DFT results

At the DFT-r2SCAN level, calcite-type aluminium orthoborate shows an E_f of -2.96 eV atom⁻¹.